HgZn2SeTe2 in Imm2 / PET-MAD-S 1.6+D3(BJ) (machine-learned potential) / unit cell volume (12 atoms): 338.4 Å³
Rb6NaYZr2As6 in Ibam, no. 72 / r²SCAN / cell volume: 2292 Å³ / number of formula units Z: 4 / volume per atom: 35.81 Å³
CuVO4 in C2/c, no. 15 / r2SCAN+U / volume of the unit cell (Z = 4): 357.6 Å³
Cd4PbS5 in R3m, no. 160 / r²SCAN / cell volume V (hexagonal axes): 815.3 Å³ / number of formula units Z: 3
Pt5Ni4 in I4/mmm, no. 139 / r²SCAN / unit cell volume: 242.0 Å³ / number of atoms in the cell: 18
Ge3Sn in P3m1, no. 156 / GFN1-xTB (tight binding) / unit-cell volume: 210.0 Å³ / number of atoms in the cell: 8
Cs3Ag3Bi2 in Cmcm, no. 63 / r2SCAN+rVV10 / volume of the unit cell: 1231 Å³ / number of formula units Z: 4 / volume per atom: 38.47 Å³
LiTiO2 in Cm / r²SCAN / cell volume (Z = 6): 218.9 Å³
LuYN2 in P4/mmm, no. 123 / r2SCAN+rVV10 / cell volume (4 atoms): 55.52 Å³
Sc2Rh in I4/mmm, no. 139 / GGA-PBE / cell volume V: 121.0 Å³ / number of formula units Z: 2
LiSbS2 in P4/mmm, no. 123 / WC / unit cell volume: 78.05 Å³ / number of formula units Z: 1
CaMgZn4Al4Ge4 in P3m1, no. 156 / r²SCAN / unit cell volume: 276.4 Å³ / number of formula units Z: 1 / volume per atom: 19.74 Å³
SrAg2Te2 in I4/mmm, no. 139 / LDA / unit-cell volume: 259.5 Å³ / number of atoms in the cell: 10 / volume per atom: 25.95 Å³
Sc3AsS3 in Pc / r²SCAN / unit cell volume: 297.6 Å³ / number of atoms in the cell: 14
GeSb2Se4 in R3m, no. 160 / rev-vdW-DF2 / cell volume (hexagonal axes, 21 atoms): 547.0 Å³ / volume per atom: 26.05 Å³
Pb2TiSnO6 in P4/mmm, no. 123 / GGA-PBEsol / volume of the conventional unit cell (10 atoms): 128.1 Å³
ScAlP2 in P3m1, no. 156 / GGA-PBEsol / unit cell volume: 91.56 Å³ / number of formula units Z: 1
CuAlTe2 in Fdd2, no. 43 / GGA-PBEsol / volume of the unit cell (Z = 8): 861.1 Å³ / volume per atom: 26.91 Å³
La2Cu2Se5 in P4_2/m, no. 84 / GGA-PBEsol / volume of the conventional unit cell (Z = 2): 437.6 Å³ / volume per atom: 24.31 Å³
TiSe in P2_1/m, no. 11 / r2SCAN+rVV10 / cell volume: 73.84 Å³ / number of atoms in the cell: 4 / volume per atom: 18.46 Å³
SrAs2S6 in P-31m, no. 162 / TM / cell volume V (9 atoms): 208.6 Å³
anatase-type ZrO2 / LDA / cell volume (Z = 4): 164.6 Å³ / volume per atom: 13.72 Å³
SrVO3F in Pnma, no. 62 / r2SCAN+rVV10 / volume of the conventional unit cell: 317.3 Å³ / number of formula units Z: 4
HfTa3O8 in C2/m, no. 12 / PET-OMat-S (machine-learned potential) / cell volume V: 292.5 Å³ / number of atoms in the cell: 24
Co4InGa in P-6m2, no. 187 / LDA / unit cell volume: 71.84 Å³ / number of atoms in the cell: 6 / volume per atom: 11.97 Å³
Fe2Co in Cmcm / r²SCAN / unit cell volume (Z = 4): 137.9 Å³ / volume per atom: 11.49 Å³
YInNi2O6 in R3, no. 146 / PET-OMat-S (machine-learned potential) / unit cell volume (hexagonal axes, Z = 3): 337.0 Å³
LiTc3Pt2 in P-6m2 / r²SCAN / unit cell volume (Z = 1): 85.44 Å³
Ti4Te5 in P2_1/m, no. 11 / r2SCAN+rVV10 / unit-cell volume (Z = 4): 869.0 Å³
FeO in P4_2/mmc, no. 131 / optB88-vdW (remark: not the ground state) / unit cell volume: 40.57 Å³ / number of atoms in the cell: 4
LaYIr4 in F-43m / r²SCAN / cell volume V: 443.5 Å³ / number of atoms in the cell: 24
HgCdAsBr in Pmma, no. 51 / r2SCAN+rVV10 / cell volume: 486.9 Å³ / number of atoms in the cell: 16